DFT results

At the r2SCAN meta-GGA level, ScRhCu$_{2}$ (P3, No. 143) shows a formation energy per atom of -0.50 eV per atom. According to MS-B86bl, SnC (P-4m2) has a D(E) averaged from about 0.2 eV below to about 0.2 eV above E$_{F}$ of 0.317 states/eV per atom.